Computed values

1. Ag3 Mg2 Sc1 (P4/mmm): r²SCAN cell volume V 112.3 Å³, number of atoms in the cell 6, volume per atom 18.71 Å³
2. Ag2Cu (P63/mmc): AM05 cell volume V 90.15 Å³, number of formula units Z 2
3. WN (tungsten mononitride) (P6$_{3}$mc): r²SCAN cell volume V 47.03 Å³, number of formula units Z 2, volume per atom 11.76 Å³
4. Bi1 Ga1 O3 (Pnma): r2SCAN+D3(BJ) cell volume V (20 atoms) 231.1 Å³
5. orthorhombic ZnSb (Pbca): SevenNet-0 (machine-learned potential) cell volume V (Z = 8) 404.0 Å³
6. TiNbAl4 (P2): PET-MAD-S 1.6 (machine-learned potential) cell volume V 297.3 Å³, number of formula units Z 3, volume per atom 16.52 Å³
7. Al2 As1 Ga2 Sb3 (Pm): MACE-MPA-0 (machine-learned potential) cell volume V (8 atoms) 226.7 Å³, volume per atom 28.33 Å³
8. Ag1 B1 Se2 (C2/m): r²SCAN cell volume V 327.1 Å³, number of formula units Z 4
9. La8 Sb5 Sn1 (I$\bar{4}$): r2SCAN+rVV10 cell volume V 913.6 Å³, number of atoms in the cell 28
10. Nb2 Ta1 W3 (Pm): r²SCAN cell volume V 101.1 Å³, number of atoms in the cell 6
11. Sr$_{2}$PbO$_{4}$ (strontium orthoplumbate) (P2$_{1}$/m): MS-B86bl cell volume V 275.7 Å³, number of formula units Z 2, volume per atom 19.69 Å³
12. Ca2Si3O8 (C2/m): HSE cell volume V 270.0 Å³, number of formula units Z 2, volume per atom 10.39 Å³